| Formula | Space group | Theory | E_hull [meV/atom] | Cohesive energy (E_coh) [eV/atom] | Total density of states (TDOS) at EF [per eV per atom] | Band-structure Sommerfeld coefficient γ_band [mJ/(mol K²)] | Mass per unit volume [g cm⁻³] |
|---|---|---|---|---|---|---|---|
| TiNbMo4 | Cmmm | r2SCAN | 0.0 | 5.75 | 0.54 | 7.68 | 9.07 |